Computed values

CuMg2AlSe4 (I-42m), Mg on Cu's site
functional: hybrid DFT (HSE06)
(+1/0) thermodynamic transition level above the valence band edge: 2.67 eV
donor ionization energy (+1/0): 0.04 eV

thorium nitride iodide (ThNI) (#129), Vac_I center
functional: DD-RSH-CAM
remark: further charges may be stable
(+1/0) thermodynamic transition level above the valence band edge: 3.28 eV
donor ionization energy (+1/0): 1.01 eV
acceptor ionization energy (0/-1): 3.90 eV
(0/-1) thermodynamic transition level below the conduction band edge: 0.40 eV

monoclinic hafnium dioxide, In_Hf-Lu_Hf complex
functional: PBE0
remark: the host may rearrange around In_Hf–Lu_Hf(0)
(0/-2) thermodynamic transition level above the valence band edge: 1.65 eV

TiHf₂S₆ (#12), Vac_Ti center
functional: r2SCAN+rVV10 with HSE06 band edges
(+2/0) thermodynamic transition level above the valence band edge: 0.35 eV
(+2/0) thermodynamic transition level below the conduction band edge: 0.95 eV

CdCu₂GeTeSe₃ (#8), Vac_Cd center
functional: r2SCAN+rVV10 with HSE06 band edges
acceptor ionization energy (0/-1): 0.04 eV
(0/-1) thermodynamic transition level below the conduction band edge: 0.76 eV
(-1/-2) thermodynamic transition level above the valence band edge: 0.16 eV
(-1/-2) thermodynamic transition level below the conduction band edge: 0.64 eV

a-ScO (atomic ratio Sc:O = 40:60), Cl_O center, site-averaged
functional: DFT (r2SCAN)
remark: the same calculation in HSE06 failed its lab check; a learned potential made the glass
(+1/0) thermodynamic transition level above the valence band edge: 3.88 eV
acceptor ionization energy (0/-1): 4.13 eV
(+1/-1) thermodynamic transition level above the valence band edge: 4.00 eV

PdLi₂O₂ (#71), Pdᵢ center
functional: hybrid DFT (HSE06)
acceptor ionization energy (0/-1): 2.43 eV
(0/-1) thermodynamic transition level below the conduction band edge: 0.77 eV

scheelite-type calcium molybdenum oxide (#88), Nb_Mo center
functional: DD-RSH-CAM
remark: further charges may be stable
(+1/-1) thermodynamic transition level above the valence band edge: 2.54 eV
(+1/-1) thermodynamic transition level below the conduction band edge: 4.27 eV

cadmium silicon diphosphide (CdSiP₂) (#122), Co_Cd center
functional: r2SCAN with HSE06 band edges
acceptor ionization energy (0/-1): 1.33 eV
(0/-1) thermodynamic transition level below the conduction band edge: 0.68 eV

CdSe (P63mc), Se on Cd's site, site 2a at 0 0 0
functional: hybrid DFT (HSE06)
(+2/+1) thermodynamic transition level above the valence band edge: 0.20 eV
(+2/+1) thermodynamic transition level below the conduction band edge: 1.35 eV
(+1/0) thermodynamic transition level above the valence band edge: 0.51 eV
donor ionization energy (+1/0): 1.04 eV

Sn₂Zn₂AsP₃ (#5), Vac_P center, Wyckoff site 4c, atomic coordinates 0.25, 0.26, 0.77
functional: hybrid DFT (HSE06)
remark: further charges may be stable
(+1/0) thermodynamic transition level above the valence band edge: 0.60 eV
donor ionization energy (+1/0): 0.80 eV
acceptor ionization energy (0/-1): 0.92 eV
(0/-1) thermodynamic transition level below the conduction band edge: 0.47 eV

PX-phase PTO, holmium at the lead position
functional: r2SCAN with HSE06 band edges
remark: further charges may be stable; 4f levels left out
(+1/0) thermodynamic transition level above the valence band edge: 3.37 eV

molybdic oxide (MoO₃) (#176), F_O center, 6h position, fractional coordinates 0.01, 0.28, 0.25
functional: DD-RSH-CAM
remark: further charges may be stable
(+1/0) thermodynamic transition level above the valence band edge: 3.42 eV
donor ionization energy (+1/0): 2.61 eV

M'-LuTaO4 (P2/c), interstitial O
functional: hybrid DFT (HSE06)
remark: further charges may be stable
(+2/0) thermodynamic transition level above the valence band edge: 0.78 eV
(+2/0) thermodynamic transition level below the conduction band edge: 4.98 eV
(0/-2) thermodynamic transition level above the valence band edge: 2.65 eV
(0/-2) thermodynamic transition level below the conduction band edge: 3.10 eV

Pb3GeO5 (P21), C on O's site, site 2a at 0.2 0.54 0.4
functional: r2SCAN with HSE06 band edges
(+4/+2) thermodynamic transition level above the valence band edge: 0.55 eV
(+4/+2) thermodynamic transition level below the conduction band edge: 2.75 eV
(-1/-2) thermodynamic transition level above the valence band edge: 2.12 eV
(-1/-2) thermodynamic transition level below the conduction band edge: 1.19 eV

ErNaO₂ (#15), N_O center, at (0.23, 0.31, 0.71), Wyckoff 8f
functional: hybrid DFT (HSE06)
remark: 4f levels left out
(+2/+1) thermodynamic transition level above the valence band edge: 0.93 eV
(+2/+1) thermodynamic transition level below the conduction band edge: 4.94 eV
(+1/0) thermodynamic transition level above the valence band edge: 1.27 eV
donor ionization energy (+1/0): 4.60 eV
acceptor ionization energy (0/-1): 2.50 eV
(0/-1) thermodynamic transition level below the conduction band edge: 3.37 eV

3R-MoS2 (R3m), Ta on Mo's site
functional: r2SCAN+rVV10 with HSE06 band edges
acceptor ionization energy (0/-1): 0.08 eV
(0/-1) thermodynamic transition level below the conduction band edge: 1.34 eV

hexagonal yttrium(III) oxide (#164), La_Y center
functional: hybrid DFT (HSE06)
(-1/-2) thermodynamic transition level above the valence band edge: 5.54 eV
(-1/-2) thermodynamic transition level below the conduction band edge: 0.20 eV

NASICON-type NaHf₂As₃O₁₂, Mo_As center
functional: hybrid DFT (HSE06)
(+1/0) thermodynamic transition level above the valence band edge: 4.01 eV
donor ionization energy (+1/0): 2.18 eV
acceptor ionization energy (0/-1): 4.93 eV
(0/-1) thermodynamic transition level below the conduction band edge: 1.26 eV

tungsten dinitride (WN₂) (#227), Liᵢ center
functional: hybrid DFT (HSE06)
(+1/0) thermodynamic transition level above the valence band edge: 1.38 eV
donor ionization energy (+1/0): 0.00 eV

potassium hexaiodotellurate(IV) (K₂TeI₆) (#14), Vac_I center, 4e (0.16, 0.0, 0.25)
functional: hybrid DFT (HSE06)
(+1/0) thermodynamic transition level above the valence band edge: 1.09 eV
donor ionization energy (+1/0): 1.08 eV
acceptor ionization energy (0/-1): 1.55 eV
(0/-1) thermodynamic transition level below the conduction band edge: 0.61 eV

thorium nitride bromide (ThNBr) (#129), Se_Br center
functional: hybrid DFT (HSE06)
remark: further charges may be stable
acceptor ionization energy (0/-1): 0.70 eV
(0/-1) thermodynamic transition level below the conduction band edge: 2.92 eV

K₂ZrB₂O₆ (#166), Vac_O center
functional: r2SCAN with HSE06 band edges
(+2/+1) thermodynamic transition level above the valence band edge: 2.76 eV
(+2/+1) thermodynamic transition level below the conduction band edge: 2.54 eV
(+1/0) thermodynamic transition level above the valence band edge: 3.03 eV
donor ionization energy (+1/0): 2.27 eV
acceptor ionization energy (0/-1): 4.92 eV
(0/-1) thermodynamic transition level below the conduction band edge: 0.38 eV

hexagonal lanthanum(III) oxide (#164), Hf_La-Hᵢ complex
functional: PBE0
(+2/0) thermodynamic transition level above the valence band edge: 3.74 eV